At the r²SCAN+U and HSE06 level, Ca4Al3CrSiBO14 (space group P1) shows a square of the largest thickness-shear coupling factor k of 8.0 %, a maximum clamped-film piezoelectric constant e$_{31}$,f of 0.70 C/m² and a maximum energy harvesting figure of merit of 5.3 GPa.
According to r2SCAN meta-GGA, RuSbAs (space group Pmn2$_1$, orthorhombic) has a square of the largest thickness-shear coupling factor k of 0.0 %, a maximum clamped-film piezoelectric constant e$_{31}$,f of 0.13 C/m² and a maximum energy harvesting figure of merit of 0.06 GPa.
At the r²SCAN+U and HSE06 level, Fe-langasite Sr$_3$Fe$_3$NbSi$_2$O$_{14}$ shows a square of the largest thickness-shear coupling factor k of 5.4 %, a maximum clamped-film piezoelectric constant e$_{31}$,f of 0.67 C/m² and a maximum energy harvesting figure of merit of 3.9 GPa.
According to r²SCAN+U and HSE06, K$_2$MnV$_2$O$_7$ (space group P$\bar{4}$2$_1$m, tetragonal) has a square of the largest thickness-shear coupling factor k of 0.3 %, a maximum clamped-film piezoelectric constant e$_{31}$,f of 0.13 C/m² and a maximum energy harvesting figure of merit of 0.33 GPa.
At the r2SCAN meta-GGA level, NH$_4$LiBeF$_4$ (space group Pna2$_1$, orthorhombic) shows a square of the largest thickness-shear coupling factor k of 8.8 %, a maximum clamped-film piezoelectric constant e$_{31}$,f of 0.36 C/m² and a maximum energy harvesting figure of merit of 2.5 GPa.
According to r2SCAN meta-GGA, Mg2CdZnS4 (space group I-42m) has a square of the largest thickness-shear coupling factor k of 3.3 %, a maximum clamped-film piezoelectric constant e$_{31}$,f of 0.28 C/m² and a maximum energy harvesting figure of merit of 1.2 GPa.
At the r²SCAN+rVV10 and r²SCAN level, rhombohedral cesium germanium triiodide shows a square of the largest thickness-shear coupling factor k of 14.5 %, a maximum clamped-film piezoelectric constant e$_{31}$,f of 0.20 C/m² and a maximum energy harvesting figure of merit of 0.23 GPa.
At the r²SCAN+rVV10 and r²SCAN level, In2AlAs3 (space group I-4m2) shows a square of the largest thickness-shear coupling factor k of 0.0 %, a maximum clamped-film piezoelectric constant e$_{31}$,f of 0.05 C/m² and a maximum energy harvesting figure of merit of 0 GPa.